DFT results

NiGe₂ (C2/m), uniaxial strain ∥ [100]: +3%
functional: PBEsol+DMFT
largest lasting moment of a d shell in the paramagnet: 0.041 μB
largest instantaneous moment of a d shell: 0.998 μB
mass enhancement of the quasiparticles: 1.116

PtSrSe₂ (P2₁/m)
functional: r2SCAN
net magnetic moment: 0.00 μB per atom

InPt₂Zn (Pmm2)
functional: HISS
volume: 15.9 Å³ per atom

In₂Zn₂Mg₂La (R-3m)
functional: r2SCAN
field gradient Vzz (In): 1.59 ×10²¹ V/m²
field gradient's asymmetry (In): 0.00
quadrupole coupling size (In): 29.7 MHz
highest NQR line (In): 4.95 MHz